First-principles data

With HSE06 hybrid DFT, we obtain for Pb4Cd2Se5Te (P-3m1) a volume of the conventional unit cell of 335.8 Å³, a number of formula units Z of 1 and a volume per atom of 27.98 Å³.
Calculations on Li2AuAs (P63/mmc) with DFT (PBEsol) yield a volume of the unit cell (Z = 2) of 132.3 Å³ and a volume per atom of 16.53 Å³.
Calculations on LaYScAlO6 (P42/n) with r2SCAN meta-GGA yield a volume of the unit cell (40 atoms) of 467.2 Å³.
With DFT (PBEsol), we obtain for GeSn3Si2N8 (Pm) a unit-cell volume (14 atoms) of 191.9 Å³.
With PET-OMat-S (machine-learned potential), we obtain for Hf4CuAl (P4/mmm) a conventional cell volume of 117.0 Å³ and a number of formula units Z of 1.
Calculations on CrRh2 (Cmcm) with DFT-LDA yield a unit cell volume of 149.6 Å³, a number of formula units Z of 4 and a volume per atom of 12.47 Å³.
With PBE+D3(BJ), we obtain for WMoSe4 (P-6m2) a unit cell volume of 118.8 Å³ and a number of atoms in the cell of 6.
With r2SCAN+SOC, we obtain for Zn5AuCu2 (I4/mmm) a unit cell volume of 218.3 Å³, a number of atoms in the cell of 16 and a volume per atom of 13.64 Å³.